2H-WS2 in P63/mmc; r2SCAN+rVV10 and r2SCAN; average energy of the polar longitudinal-optic modes 46 meV
K$_{2}$SnCl$_{4}$·H$_{2}$O in Pnma, #62; r2SCAN; average energy of the polar longitudinal-optic modes 24 meV
orthorhombic Sr$_{2}$Ge; r2SCAN; average energy of the polar longitudinal-optic modes 17 meV
Pb$_{2}$TeO$_{5}$ in C2/c, #15; r2SCAN; average energy of the polar longitudinal-optic modes 48 meV
AgInSnSe$_{4}$ in I-4, #82; r2SCAN+rVV10 and r2SCAN; average energy of the polar longitudinal-optic modes 21 meV
LiSrAl3N4 in P-1; r2SCAN; average energy of the polar longitudinal-optic modes 63 meV
Sr$_{2}$CdUO$_{6}$ in P2$_{1}$/c, #14; r2SCAN; average energy of the polar longitudinal-optic modes 53 meV
Ba$_{3}$Sr$_{3}$As$_{4}$P$_{2}$ in P-62m, #189; r2SCAN+rVV10 and r2SCAN; average energy of the polar longitudinal-optic modes 23 meV
GaSiO$_{3}$ in P-31m, #162; r2SCAN; average energy of the polar longitudinal-optic modes 88 meV
Bi$_{14}$Mo$_{5}$O$_{36}$ in C2, #5; r2SCAN; average energy of the polar longitudinal-optic modes 44 meV
KLuS$_{2}$ in R-3m, #166; r2SCAN; average energy of the polar longitudinal-optic modes 36 meV
B4 MgS; r2SCAN; average energy of the polar longitudinal-optic modes 54 meV
KBiO$_{2}$ in C2/c, #15; r2SCAN; average energy of the polar longitudinal-optic modes 48 meV
La3Au3Sb4 in I-43d; r2SCAN+rVV10 and r2SCAN; average energy of the polar longitudinal-optic modes 14 meV
TlErP$_{2}$Se$_{6}$ in P2$_{1}$, #4; r2SCAN+rVV10 and r2SCAN; average energy of the polar longitudinal-optic modes 15 meV
BaLa2S4 in Pnma; r2SCAN+rVV10 and r2SCAN; average energy of the polar longitudinal-optic modes 34 meV
SrLaPSe in R3m, #160; r2SCAN+rVV10 and r2SCAN; average energy of the polar longitudinal-optic modes 31 meV
Y$_{2}$ZrO$_{5}$ in Pnma, #62; r2SCAN; average energy of the polar longitudinal-optic modes 76 meV
CuAuS in Cmcm, #63; r2SCAN; average energy of the polar longitudinal-optic modes 15 meV